Calculated properties

At the DFT (r2SCAN) level, W₂Si₃ (I4/mmm) shows a net magnetic moment of 0.00 μB/formula unit.